compound & case & method & distance from sulfur to the furthest atom in its first coordination sphere [Å] & ε_⊥ (normal to the (100) plane) [%] \\
\hline
orthorhombic silicon(IV) sulfide & +2.4% isotropic strain within the (100) plane & PBE+D3(BJ) & 2.151 & -1.569 \\